Simulation summary

Calculations on orthorhombic MgCuZn (Imma, no. 74) with r2SCAN meta-GGA yield an interband part of Im ε(ω) at a photon energy of 0.5 eV of 43, an interband part of Im ε(ω) at a photon energy of 0.75 eV of 49, an interband part of Im ε(ω) at a photon energy of 1 eV of 56, an interband part of Im ε(ω) at a photon energy of 1.25 eV of 54, an interband part of Im ε(ω) at a photon energy of 1.5 eV of 31 and an interband part of Im ε(ω) at a photon energy of 2 eV of 17. With r2SCAN meta-GGA, we obtain for trigonal ScNbO3 (P-3m1, no. 164) a ρ_calc of 5.73 g/cm3, a formation energy with respect to competing phases of 227 meV/atom, an atomisation energy per atom of 6.82 eV atom⁻¹ and a density of states at the Fermi energy of 0.07 per eV per atom. With r2SCAN meta-GGA, we obtain for CuMnCrSe4 (Imma) a bulk modulus B of 76 GPa. Calculations on orthorhombic Ag4Al3 (Immm, no. 71) with r2SCAN meta-GGA yield a lowest zone-center optical phonon frequency (negative if imaginary) of 54.90 cm^-1.